Within r²SCAN, Pd₆Ge₂P [P6̄2m] is found to have a conventional cell volume of 132.1 Å³, a number of atoms in the cell of 9 and a volume per atom of 14.68 Å³.

Ba₂CaTaSe₆ [C2/m] was studied in r²SCAN, where its conventional cell volume equals 584.3 Å³ and its number of atoms in the cell equals 20.

delafossite CuScO2 [R-3m] was studied in r2SCAN+rVV10, where its conventional cell volume (hexagonal axes, Z = 3) equals 151.2 Å³ and its volume per atom equals 12.60 Å³.

V3S4 [P63/m] was studied in r²SCAN, where its conventional cell volume equals 231.4 Å³ and its number of atoms in the cell equals 14.